Calculated properties

Calculations on Li$_4$NH (lithium nitride hydride) (I4$_1$/a) with HSE06 yield a volume of the conventional unit cell of 227.3 Å³, a number of formula units Z of 4 and a volume per atom of 9.470 Å³.
With r2SCAN+rVV10, we obtain for Rb5LaBi4Te10 (C2/m) a volume of the conventional unit cell (40 atoms) of 1550 Å³.
With LAK, we obtain for Zr2Ga (I4/mcm) a volume of the conventional unit cell of 257.9 Å³ and a number of atoms in the cell of 12.
With LDA, we obtain for MgHfSb$_2$ (R$\bar{3}$m) a volume of the conventional unit cell (hexagonal axes, Z = 3) of 290.3 Å³.